Al3MoO6 (R-3) by hybrid DFT (HSE06) => theoretical direct gap Eg^dir 3.22 eV, density 4.98 g cm⁻³
KNaWO2F4 (P4/nmm) by hybrid DFT (HSE06) => theoretical direct gap Eg^dir 4.07 eV
Cs2CN2HCl (Pnma) by hybrid DFT (HSE06) => theoretical direct gap Eg^dir 5.13 eV
Tl2CrF6 (P-3m1) by DFT (r2SCAN) => theoretical direct gap Eg^dir 0.70 eV